Computed values

[r2SCAN] Co6ZnAl5 (space group Cmmm): net magnetic moment = 0.00 μB/formula unit
[r2SCAN+U] Li2V2F7 (space group P-1): net magnetic moment = 0.00 μB/formula unit